r2SCAN+rVV10 with HSE06 band edges gives an O-on-P substitution (O_P) in CdSnAsP [I2₁2₁2₁, orthorhombic] (at the chemical potential limit most favorable to the defect) (remark: further charges may be stable) a formation energy with the Fermi level at midgap of 1.72 eV.
DFT-r2SCAN gives Bi₁₂SnO₂₀ [I23, cubic] a modulus of elasticity in shear of 33.8 GPa, a modulus of elasticity of 85.5 GPa, a Poisson's ratio σ of 0.26, a mass per unit volume of 9.06 g cm⁻³, a bulk modulus of 60.1 GPa and a universal anisotropy of 0.51.
DFT-r2SCAN gives Pd₅Sn [Cmme, orthorhombic] a DOS at EF with SOC of 0.47 per eV per atom.
PBEsol+D3(BJ) predicts that orthorhombic mercury oxide (remark: doubtful: it relaxed to a cell whose proportions differ from the given one's by over 8%) has a lowest Γ-point phonon frequency excluding acoustic modes (imaginary reported as negative) of 42.72 cm-1.
DFT-r2SCAN predicts that ScCu9Sn2 [R-3m] has an electronic DOS at the Fermi energy of 0.50 per eV per atom.
r2SCAN+rVV10 predicts that RbK₃Na₂Cl₆ [C2/m, monoclinic] has a hole eff. mass (4° from bc-plane normal) of 4.2 mₑ, a b-axis hole effective mass of 5.1 mₑ and a hole effective mass at 4 degrees from the crystallographic c direction of 5.2 mₑ.
DFT-r2SCAN gives Sr₂CuF₆ [Cmce, orthorhombic] an effective mass of holes in the c direction of 48 mₑ.
r2SCAN+U predicts that Fe3(BO3)2 [Pnnm] (at 300 K) has a 50% quantile of the κL-weighted phonon frequency distribution of 76 cm-1 and a 90% quantile of the κL-weighted phonon frequency distribution of 214 cm-1.
HISS gives Zr₃O [R3̄c, rhombohedral] a calculated energy gap of 0.00 eV.
DFT-r2SCAN gives SrInAl [C2/m] a modulus of the indium nuclear quadrupole coupling e²Qq/h of 65.2 MHz, an In NQR frequency ν_NQR (highest line) of 10.8 MHz, an electric field gradient (EFG) Vzz at aluminum nuclei of -0.83 ×10²¹ V/m², an asymmetry parameter of the electric field gradient at Al of 0.38, a modulus of the aluminum nuclear quadrupole coupling e²Qq/h of 2.94 MHz and an Al NQR frequency ν_NQR (highest line) of 0.858 MHz.
DFT-r2SCAN predicts that Hf4Mn3Co [P2/m] has a mass per unit volume of 11.3 g cm⁻³.
DFT-r2SCAN predicts that HfTi₂Pt₄Sb₄ (101) [I4̄2m, tetragonal] (terminated by Pt over Sb) has a workfunction of 4.39 eV.